With r²SCAN with HSE06 band edges, we obtain for Y on Sr's site in Sr2YSbO6 (P21/c) (in the growth that favours it most) a formation energy with Fermi level in mid gap of 0.44 eV.